Simulation summary

Calculations on Pbcn W2C(010) on P63mc ZnO(10-10) with r2SCAN+rVV10 with HSE06 band edges (remark: this method failed a lab check: a barrier's change between two metals on one substrate) yield a Schottky barrier to the conduction band of -0.13 eV and a Schottky barrier to the valence band of 2.66 eV. Calculations on a SrRuO₃(010) [Pnma] contact to SrSnO₃(010) [Pnma] with r2SCAN+rVV10 with HSE06 band edges (remark: this method failed a lab check: a barrier's change between two metals on one substrate) yield a Schottky barrier to the conduction band of 0.667 eV and a Schottky barrier to the valence band of 2.91 eV. Calculations on Al(001) deposited on K-ended cubic perovskite-type KMgF₃(001) with r2SCAN+rVV10 with HSE06 band edges (remark: the interface didn't stay intact) yield a Schottky barrier to the conduction band of 4.21 eV. With r2SCAN+rVV10 with HSE06 band edges, we obtain for a Pt(100) [Fm3̄m] contact to SrMnO₃(100) [Pm3̄m] (remark: this method failed a lab check: a barrier's change between two metals on one substrate) a Schottky barrier to the conduction band of 0.381 eV and a Schottky barrier to the valence band of 1.57 eV. With r2SCAN with hybrid band edges, we obtain for the a-Si₂Y₂O₇–GaN interface (remark: a learned potential made the glass; this method failed a lab check: barrier for electrons) an electron barrier height of 2.615 eV. With r2SCAN with HSE06 band edges, we obtain for Cd₂SeTe(110) covered by CoSi₂ (remark: this method failed a lab check: a barrier's change between two contacts on one III–V crystal; this method failed a lab check: a barrier's change between two nitrides or other such compounds on Si or Ge) a Schottky barrier to the conduction band of -0.00218 eV and a Schottky barrier to the valence band of 1.10 eV. With r2SCAN+rVV10 with HSE06 band edges, we obtain for Fm-3m PtSn2(110) on Pnma GdGaO3(001) (remark: this method failed a lab check: a barrier's change between two metals on one substrate; 4f levels left out) a Schottky barrier to the conduction band of 2.06 eV and a Schottky barrier to the valence band of 3.77 eV. Calculations on a TaN(101̄0) [P6̄m2] contact to SrBiO₃(010) [P2₁/c] with r2SCAN+rVV10 with HSE06 band edges (remark: this method failed a lab check: a barrier's change between two metals on one substrate) yield a Schottky barrier to the conduction band of -0.21 eV and a Schottky barrier to the valence band of 1.30 eV. Calculations on Si(111) covered by YSi, with interfacial In with r2SCAN with HSE06 band edges (remark: this method failed its lab check) yield a Schottky barrier to the conduction band of 0.53 eV and a Schottky barrier to the valence band of 0.59 eV. With r2SCAN with HSE06 band edges, we obtain for 6H-SiC(0001̄) covered by TaB₂ (remark: this method failed its lab check) a Schottky barrier to the conduction band of 0.25 eV and a Schottky barrier to the valence band of 2.66 eV. Calculations on SiGe(001) covered by La with r2SCAN with HSE06 band edges yield a Schottky barrier to the conduction band of 0.471 eV and a Schottky barrier to the valence band of 0.564 eV. Calculations on MoS₂ monolayer contacted by Co(0001) with r2SCAN+rVV10 with HSE06 band edges (remark: this method failed a lab check: a barrier's change between two contacts, against spectra) yield a Schottky barrier to the conduction band of 0.696 eV and a Schottky barrier to the valence band of 1.381 eV. With r2SCAN+rVV10 with HSE06 band edges, we obtain for Sn(100) deposited on TiO₂(001) (brookite type) a Schottky barrier to the conduction band of 0.52 eV. With r2SCAN with HSE06 band edges, we obtain for InAlAs₂(110) covered by NbSi₂ (remark: this method failed a lab check: a barrier's change between two contacts on one III–V crystal; this method failed a lab check: a barrier's change between two nitrides or other such compounds on Si or Ge) a Schottky barrier to the conduction band of 0.520 eV and a Schottky barrier to the valence band of 0.840 eV. Calculations on Pb(111) deposited on rhombohedral perovskite-type LaAlO₃(101̄0) with r2SCAN+rVV10 with HSE06 band edges yield a Schottky barrier to the conduction band of 1.48 eV. With r2SCAN+rVV10 with HSE06 band edges, we obtain for a NbRh₃(110) [Pm3̄m] contact to CaZnF₄(101) [I4₁/a], coincidence cell 2 (remark: this method failed a lab check: a barrier's change between two metals on one substrate) a Schottky barrier to the conduction band of 1.76 eV and a Schottky barrier to the valence band of 6.06 eV. With r2SCAN+rVV10 with HSE06 band edges, we obtain for a Pd₇Se₄(110) [P2₁2₁2] contact to SrCN₂(011̄2) [R3̄m] (remark: this method failed a lab check: a barrier's change between two metals on one substrate) a Schottky barrier to the conduction band of 2.58 eV and a Schottky barrier to the valence band of 1.82 eV. With r2SCAN with HSE06 band edges, we obtain for β-Ga₂O₃(100) covered by Rh₂Sb (remark: this method failed its lab check) a Schottky barrier to the conduction band of 0.84 eV and a Schottky barrier to the valence band of 3.35 eV. With r2SCAN with HSE06 band edges, we obtain for Cd₂SeTe(001) covered by Ca (remark: this method failed a lab check: a barrier's change between two contacts on one III–V crystal; this method failed a lab check: a barrier's change between two nitrides or other such compounds on Si or Ge) a Schottky barrier to the conduction band of -0.37 eV and a Schottky barrier to the valence band of 1.47 eV. Calculations on Ge(111) covered by TaV₂ with r2SCAN with HSE06 band edges (remark: this method failed its lab check) yield a Schottky barrier to the conduction band of 0.51 eV and a Schottky barrier to the valence band of 0.15 eV. With r2SCAN+rVV10 with HSE06 band edges, we obtain for W(110) on LaPO4(001) (monazite structure) a Schottky barrier to the conduction band of 2.86 eV. Calculations on a RuAl(100) [Pm3̄m] contact to CaS(100) [Fm3̄m] with r2SCAN+rVV10 with HSE06 band edges (remark: this method failed a lab check: a barrier's change between two metals on one substrate) yield a Schottky barrier to the conduction band of 0.61 eV and a Schottky barrier to the valence band of 2.78 eV. With r2SCAN+rVV10 with HSE06 band edges, we obtain for an AuZn(100) [Pm3̄m] contact to MgO(100) [Fm3̄m] (remark: this method failed a lab check: a barrier's change between two metals on one substrate) a Schottky barrier to the conduction band of 2.86 eV and a Schottky barrier to the valence band of 3.84 eV. With r2SCAN with HSE06 band edges, we obtain for GaAs(001) covered by TaC (remark: this method failed a lab check: a barrier's change between two contacts on one III–V crystal; this method failed a lab check: a barrier's change between two nitrides or other such compounds on Si or Ge) a Schottky barrier to the conduction band of 0.45 eV and a Schottky barrier to the valence band of 0.78 eV. Calculations on WP2 on ZnO(000-1) with r2SCAN with HSE06 band edges (remark: this method failed its lab check) yield a Schottky barrier to the conduction band of 0.27 eV and a Schottky barrier to the valence band of 2.23 eV. With r2SCAN with HSE06 band edges, we obtain for RhGa on O-terminated diamond(110) (remark: this method failed its lab check) a Schottky barrier to the conduction band of 3.73 eV and a Schottky barrier to the valence band of 1.56 eV. With r2SCAN+rVV10 with HSE06 band edges, we obtain for Pt(001) deposited on Ti-ended orthorhombic perovskite-type CaTiO₃(010) a Schottky barrier to the conduction band of 1.23 eV. Calculations on 6H-SiC(0001) covered by Lu with r2SCAN with HSE06 band edges (remark: this method failed its lab check) yield a Schottky barrier to the conduction band of 0.65 eV and a Schottky barrier to the valence band of 2.25 eV. Calculations on a TiW(110) [Fd3̄m] [bcc (110)] contact to MgF₂(110) [P4₂/mnm] with r2SCAN+rVV10 with HSE06 band edges (remark: this method failed a lab check: a barrier's change between two metals on one substrate) yield a Schottky barrier to the conduction band of 2.50 eV and a Schottky barrier to the valence band of 7.13 eV. Calculations on W(110) deposited on HfO₂(100) (polar orthorhombic hafnia type) with r2SCAN+rVV10 with HSE06 band edges yield a Schottky barrier to the conduction band of 1.87 eV. Calculations on WS₂ monolayer contacted by Fe(110) with r2SCAN+rVV10 with HSE06 band edges (remark: this method failed a lab check: a barrier's change between two contacts, against spectra) yield a Schottky barrier to the conduction band of 0.779 eV and a Schottky barrier to the valence band of 1.287 eV. Calculations on a Hf(0001) [P6₃/mmc] contact to InSe(0001) [P6₃/mmc] with r2SCAN+rVV10 with HSE06 band edges (remark: this method failed a lab check: a barrier's change between two metals on one substrate) yield a Schottky barrier to the conduction band of 0.542 eV and a Schottky barrier to the valence band of 0.580 eV.